Simulation summary

When Mg3Pd2Bi in P4/mmm is calculated with r²SCAN, the volume of the unit cell (Z = 1) is 116.1 Å³.

When CaMgFe4O6 in C2/m, monoclinic is calculated with MACE-MPA-0 (machine-learned potential), the volume of the unit cell is 270.0 Å³ and the number of formula units Z is 2.

When GdPaPt2 in Pmmn, orthorhombic is calculated with r²SCAN, the volume of the unit cell is 174.6 Å³, the number of atoms in the cell is 8 and the volume per atom is 21.83 Å³.

When Fe3CoRh4 in Im-3m is calculated with r²SCAN, the volume of the unit cell is 213.0 Å³ and the number of atoms in the cell is 16.

When Cu2HgSnS4 in I-42m is calculated with SevenNet-0 (machine-learned potential), the volume of the unit cell (16 atoms) is 351.3 Å³.

We ran r2SCAN+U on Mn4Fe4F25 in P1, triclinic and found that its volume of the unit cell (Z = 1) is 433.9 Å³.

When LaNiO2 in P4/mmm is calculated with PBEsol, the volume of the unit cell is 50.76 Å³ and the number of atoms in the cell is 4.

We ran PBE on RhPtGa2 in Fm-3m, cubic and found that its volume of the unit cell (16 atoms) is 234.9 Å³ and its volume per atom is 14.68 Å³.

We ran PBEsol on Zr5TeS3 in Cm, monoclinic and found that its volume of the unit cell is 375.1 Å³, its number of formula units Z is 2 and its volume per atom is 20.84 Å³.

We ran PBEsol on Ti5Mn3Ge4 in C2/m, monoclinic and found that its volume of the unit cell (Z = 2) is 344.9 Å³.

When In6Al2Te7S in Amm2 is calculated with MACE-MPA-0 (machine-learned potential), the volume of the unit cell is 1028 Å³, the number of formula units Z is 2 and the volume per atom is 32.13 Å³.

We ran PBEsol on MgMn4S6 in R-3, rhombohedral and found that its volume of the unit cell (hexagonal axes) is 502.1 Å³ and its number of formula units Z is 3.